Simulation summary

* Ni2Zn in C2/m: r²SCAN elastic constant C$_{11}$ 294 GPa, elastic constant C$_{12}$ 159 GPa, elastic constant C$_{13}$ 103 GPa, elastic constant C$_{22}$ 251 GPa, elastic constant C$_{23}$ 145 GPa, elastic constant C$_{33}$ 297 GPa
* Mn$_3$O$_2$F$_4$ in No. 5: r2SCAN+U shifted to the HSE06 gap long-wavelength refractive index 2.69, ε$_{inf}$ 7.24, refractive index n (λ = 589 nm) 2.02, birefringence Δn at long wavelengths 0.848, birefringence at 589 nm 1.430, optical absorption edge at 1 μm⁻¹ (direct transitions only) 1.05 eV
* NbTiCN in No. 11: r²SCAN calculated band-gap energy 0.00 eV
* Tl2Pb3I8 in C2/m: r2SCAN+rVV10 thallium electric field gradient (V$_{zz}$) -5.90 ×10²¹ V/m², η of the EFG at Tl 0.42
* HfAu5 in P-62m: PBEsol ρλ figure of merit for basal-plane transport 16.54 10⁻¹⁶ Ω m², c-axis resistivity scaling figure of merit (ρ$_{0λ}$) 8.618 10⁻¹⁶ Ω m², ν (Hill average) 0.397, polycrystalline longitudinal sound velocity 3.484 km s⁻¹, polycrystalline transverse sound velocity 1.441 km s⁻¹, Debye temperature from elastic wave velocities 187.3 K
* NbNaO$_3$ in No. 33, for T = 300 K: r²SCAN phonon thermal conductivity (κ$_{ph}$) 2.7 W m⁻¹ K⁻¹, phonon thermal conductivity of the isotopically pure crystal 2.7 W m⁻¹ K⁻¹, lattice contribution to the thermal conductivity with 100 nm grains 2.6 W m⁻¹ K⁻¹, phonon thermal diffusivity 0.99 mm²/s, isochoric heat capacity per unit volume 2.78 MJ/(m³ K), heat-capacity-weighted anharmonic linewidth (% of frequency) 4.4
* Ba$_3$La$_2$C$_5$O$_{15}$F$_2$ in No. 12: r²SCAN first moment of the normalized barium partial phonon density of states 95 cm^-1, first moment of the normalized lanthanum partial phonon density of states 138 cm^-1, first moment of the normalized carbon partial phonon density of states 1010 cm^-1, first moment of the normalized oxygen partial phonon density of states 492 cm^-1, first moment of the normalized fluorine partial phonon density of states 208 cm^-1
* NiCo$_2$Mo$_3$ in No. 187: OFR2 volume per atom 12.9 Å3/atom
* RuTl$_2$Br$_6$ in No. 12: r2SCAN+rVV10 shifted to the HSE06 gap long-wavelength refractive index 2.49, ε$_{inf}$ 6.20, refractive index n (λ = 589 nm) 3.09, birefringence Δn at long wavelengths 0.106, birefringence at 589 nm 0.380, optical absorption edge at 1 μm⁻¹ (direct transitions only) 1.49 eV
* Al$_2$PdMg in No. 63: r²SCAN N(E$_F$) 0.28 per eV per atom
* AuBr$_2$ in No. 2: r2SCAN+rVV10 volume per atom 28.3 Å3/atom
* CaBi$_2$O$_9$P$_2$ in No. 62: r²SCAN formation energy relative to the convex hull 70 meV/atom, E$_{coh}$ per atom 5.05 eV atom⁻¹, theoretical density 5.57 g/cc, heat of formation with spin-orbit effects included -2.195 eV atom⁻¹